| Formula | Space group | System | Functional | Remark | Formation energy with Fermi level in mid gap [eV] |
|---|---|---|---|---|---|
| ZrOTe | P4/nmm | O on Te's site, in the growth that favours it most | r²SCAN+rVV10 with HSE06 band edges | - | 1.89 |
| BiInS3 | P21/m, No. 11 | point defect Mg_In, defect formation energy minimized over growth conditions | r²SCAN+rVV10 with HSE06 band edges | - | 0.38 |
| Ag2MgGeO4 | I-4, No. 82 | point defect F_O, Δμ from equilibrium with the host's decomposition products | r²SCAN with HSE06 band edges | - | 0.99 |
| Hg2P2Se6 | C2/c, No. 15 | point defect Br_Se, 8f (0.21, 0.11, 0.16), growth conditions giving the lowest defect formation energy | r²SCAN+rVV10 with HSE06 band edges | - | 0.96 |
| CsBF4 | Pnma, No. 62 | point defect H_i, defect formation energy minimized over growth conditions | r²SCAN with HSE06 band edges | - | 1.73 |
| Ga2GeTe | I-42d, No. 122 | point defect Ge_i, defect formation energy minimized over growth conditions | r²SCAN+rVV10 with HSE06 band edges | further charges may be stable | 3.01 |
| Ga2AlSb3 | I-4m2, No. 119 | point defect Sb_Al, defect formation energy minimized over growth conditions | r²SCAN+rVV10 with HSE06 band edges | - | 1.50 |
| Ba3As2P4O16 | C2/c | Tm on Ba's site, site 4e at 0 0.03 0.25, in the growth that favours it most | r²SCAN with HSE06 band edges | - | 1.21 |
| brownmillerite-type Sr2In2O5 | - | point defect Sm_Sr, defect formation energy minimized over growth conditions | r²SCAN with HSE06 band edges | - | -0.40 |
| wurtzite ZnO | P63mc | Pm on Zn's site, in the growth that favours it most | r²SCAN with HSE06 band edges | further charges may be stable | -0.14 |
| MgZn2Se3 | Cc | Al on Zn's site, site 4a at 0.0 0.42 0.0, in the growth that favours it most | r²SCAN with HSE06 band edges | - | -0.38 |
| In2Se3 | Imm2, No. 44 | point defect Se_i, defect formation energy minimized over growth conditions | r²SCAN+rVV10 with HSE06 band edges | further charges may be stable | 0.90 |
| AgGa2AsSe2 | I-4m2, No. 119 | point defect N_Se, defect formation energy minimized over growth conditions | r²SCAN+rVV10 with HSE06 band edges | - | 2.63 |
| MgCd2Se2S | Cmc21 | Se vacancy, in the growth that favours it most | r²SCAN+rVV10 with HSE06 band edges | - | 1.60 |
| pyroxene-type BiGaO3 | - | point defect Va_O, 4c site (0, 0.36, 0.25), most favorable growth conditions for this defect | r²SCAN with HSE06 band edges | further charges may be stable; The perfect crystal gains by a distortion that a defect or a carrier set off in another calculation, so it is probably unstable at 0 K, and these numbers are for the undistorted form | -0.26 |
| Pr2(HPO3)3·H2O | P21/c, No. 14 | point defect Hf_Pr, Wyckoff 4e, x = 0.09, y = 0.21, z = 0.46, equilibrated with the competing phases the compound would decompose into | r²SCAN with HSE06 band edges | - | 1.18 |